[r²SCAN] forsterite (magnesium orthosilicate): bulk modulus = 132 GPa; vs experiment: bulk modulus = 127 GPa (olivine, 300 K)